| crystal | space group | functional | remark | net moment [μB/formula unit] |
|---|---|---|---|---|
| AgNi2IO6 | R3 | PBEsol | not the ground state | 3.99 |